1. SnPd5Si (space group P4/mmm, tetragonal): r2SCAN cell volume (Z = 1) 109.6 Å³
2. WNi3Ga2 (space group P4/mmm): PBEsol cell volume (6 atoms) 73.05 Å³
3. Li4BN5 (space group P4/mmm, tetragonal): PBE volume of the conventional unit cell 126.3 Å³, number of formula units Z 1, volume per atom 12.63 Å³
4. hexagonal Y2O3 (space group P-3m1, trigonal): PBE volume of the unit cell (Z = 1) 68.83 Å³
5. RbAgSiCl6 (space group P312): HSE06 cell volume (9 atoms) 271.7 Å³, volume per atom 30.19 Å³
6. CdCu2SiSe2Te2 (space group C2, monoclinic): LDA cell volume V (Z = 2) 382.7 Å³
7. GaAl3N3P (space group Pm, monoclinic): PBEsol cell volume V 101.5 Å³, number of formula units Z 1, volume per atom 12.69 Å³
8. Sc4BaSi3 (space group P4/mmm, tetragonal): SevenNet-l3i5 (machine-learned potential) unit cell volume 193.7 Å³, number of atoms in the cell 8, volume per atom 24.22 Å³
9. rock-salt NaCl: PBE cell volume (8 atoms) 183.7 Å³
10. Ge5SnN8 (space group R-3m, rhombohedral): PBEsol cell volume V (hexagonal axes) 441.3 Å³, number of formula units Z 3
11. GeSbBr8 (space group R-3m, rhombohedral): r²SCAN+rVV10 cell volume V (hexagonal axes) 2138 Å³, number of formula units Z 6
12. EuPb3 (space group P4/mmm): PBEsol conventional cell volume 113.9 Å³, number of atoms in the cell 4
13. rock-salt MgO: HSE06 volume of the conventional unit cell (8 atoms) 74.16 Å³, volume per atom 9.270 Å³
14. ordered Zn0.5Cd0.5Te (space group P-4m2, tetragonal): PET-OMAD-S (machine-learned potential) cell volume V (4 atoms) 124.1 Å³
15. Ba3BiAs (space group P21/c): r²SCAN+rVV10 volume of the conventional unit cell (Z = 4) 830.6 Å³, volume per atom 41.53 Å³
16. eskolaite (Cr2O3): r²SCAN+rVV10 cell volume (hexagonal axes, Z = 6) 286.5 Å³
17. CdO (space group P42/mnm, tetragonal): r2SCAN unit cell volume 135.8 Å³, number of atoms in the cell 8
18. In2PO5 (space group P-1, triclinic): PBE conventional cell volume (16 atoms) 210.1 Å³, volume per atom 13.13 Å³
19. Li2FCl (space group P4/mmm, tetragonal): PBEsol unit cell volume 50.76 Å³, number of atoms in the cell 4
20. TiNbCu2 (space group P4/mmm): r2SCAN unit cell volume (Z = 1) 57.39 Å³
21. 2H-GaCuO2 (space group P63/mmc): PBEsol unit-cell volume (Z = 2) 87.53 Å³
22. CaCoSi2 (space group P21/m): r2SCAN volume of the unit cell (Z = 2) 131.2 Å³, volume per atom 16.40 Å³
23. ordered In0.5Al0.5N (space group R3m, rhombohedral): PET-OMAD-S (machine-learned potential) volume of the conventional unit cell (hexagonal axes, 12 atoms) 154.9 Å³
24. CSe2 (space group Pbcn, orthorhombic): HSE06+D3 unit cell volume 409.8 Å³, number of formula units Z 4